With AM05, we obtain for Ca-site Hf (Hf(Ca)) in CaWO4 in C2/c, no. 15 (1 out of 4) (remark: doubtful: the moment doesn't fit the electron count, so bands are partly filled on this k-mesh) a cell spin magnetic moment of 1.108 μB and a maximum atom-resolved spin moment of 0.762 μB.